Computed values

Crystal & Space group & Case & Functional & Remark & Result \\
\hline
Fe2TiSi & Fm-3m & (110) surface & HSE06, as a correction to r²SCAN+rVV10 & - & surface ionisation energy by HSE06 4.67 eV; surface electron affinity by HSE06 2.74 eV \\
HgIF(001) surface & P21/m & - & HSE06, as a correction to r²SCAN+rVV10 & about 1.1 eV more on a face of like energy & surface ionisation energy by HSE06 6.54 eV; surface electron affinity by HSE06 at the most stable face 4.79 eV \\